Computed values

At the r2SCAN+U level, a (001) slab of Co₂V₂O₅(SeO₃)₂ [P2₁/m, #11] (outermost layer 2 O, subsurface Se) shows a mean in-plane tensile surface stress of 1.1 N/m.
At the r2SCAN+rVV10 level, a (110) slab of Ba₆Bi₃O [Cmc2₁, #36] (outermost layer Ba, subsurface Bi and Ba) shows a mean in-plane tensile surface stress of 0.2 N/m.
At the r2SCAN level, the (100) surface of Ba2PdF6 [Cmce] (ending in half a plane of Pd over 2 F) shows a mean in-plane tensile surface stress of -0.8 N/m.
At the r2SCAN level, a (001) slab of TiNiSi-type LaPtSn [Pnma, #62] (outermost layer PtSn, subsurface La) shows a mean in-plane tensile surface stress of 1.5 N/m.
At the r2SCAN level, the (100) surface of BaTeF6 [Fdd2] (ending in F over F and Ba) shows a mean in-plane tensile surface stress of 0.4 N/m.
According to r2SCAN, a (112̄2) slab of Sc₅Ge₃S [P6₃/mcm, #193] (outermost layer Ge, subsurface 2 Sc) has a mean in-plane tensile surface stress of 1.2 N/m.
At the r2SCAN+U level, a (11̄1) slab of AgMoF₆ [P1̄, #2] (outermost layer F, subsurface 2 F) shows a mean in-plane tensile surface stress of 0.2 N/m.
According to r2SCAN, a (001) slab of Sc₂PdCu [P4/mmm, #123] (outermost layer half a layer of Pd, subsurface Sc) has a mean in-plane tensile surface stress of 0.4 N/m.
At the r2SCAN level, a (112) slab of CeCoIn₅ [P4/mmm, #123] (outermost layer 2 In, subsurface CeCoIn) shows a mean in-plane tensile surface stress of 1.2 N/m.
At the r2SCAN level, the (0001) surface of BaCa2V2O8 [R-3] (ending in Ca over 3 O) shows a mean in-plane tensile surface stress of -0.9 N/m.
According to r2SCAN, a (101̄1) slab of Nb₆Zn₇ [R3̄m, #166] (outermost layer half a layer of Zn, subsurface 2 Zn) has a mean in-plane tensile surface stress of 1.8 N/m.
According to r2SCAN+rVV10, the (110) surface of Sr3GeO [Pnma] (ending in half a plane of Sr4Ge2 over Sr) has a mean in-plane tensile surface stress of 0.3 N/m.
At the r2SCAN+rVV10 level, a (010) slab of Sb₂Te₂S [Pnma, #62] (outermost layer Sb₂Te₂S, subsurface Sb₂Te₂S) shows a mean in-plane tensile surface stress of -0.2 N/m.
According to r2SCAN, a (001) slab of LaPd [Cmcm, #63] (outermost layer LaPd, subsurface LaPd) has a mean in-plane tensile surface stress of 1.0 N/m.
At the r2SCAN+rVV10 level, a (001) slab of TlGaI₄ [P2₁/c, #14] (outermost layer I, subsurface I) shows a mean in-plane tensile surface stress of 0.1 N/m.
According to r2SCAN, the (20-1) surface of Sr2Cu2S3 [C2/m] (ending in Cu over S) has a mean in-plane tensile surface stress of -0.1 N/m.